## orthorhombic manganese iron silicide Mn2FeSi3 in No. 65
HSE results
volume of the conventional unit cell: 166.5 Å³
number of atoms in the cell: 12

## tetragonal bismuth scandium indium nitride BiSc2InN4 in No. 123
GGA-PBEsol results
volume of the unit cell (8 atoms): 103.8 Å³

## monoclinic lanthanum zirconium fluoride LaZrF7 in No. 4
r²SCAN+rVV10 results
unit cell volume: 305.6 Å³
number of formula units Z: 2

## rhombohedral MgHfO3 (magnesium hafnate) in No. 148
WC results
cell volume V (hexagonal axes): 344.2 Å³
number of formula units Z: 6
volume per atom: 11.47 Å³

## monoclinic SiSSe in No. 9
GGA-PBEsol results
volume of the unit cell (12 atoms): 283.7 Å³

## orthorhombic hafnium zirconium titanium selenide HfZrTi2Se8 in No. 35
SevenNet-0+D3(BJ) (machine-learned potential) results
volume of the unit cell: 578.7 Å³
number of atoms in the cell: 24
volume per atom: 24.11 Å³

## trigonal Au3Ag4Cu2Bi3 intermetallic in No. 156
HSE results
cell volume V (12 atoms): 249.7 Å³

## Ge3Hf3N8 in C2
PET-MAD-S 1.6+D3(BJ) (machine-learned potential) results
unit cell volume: 343.6 Å³
number of formula units Z: 2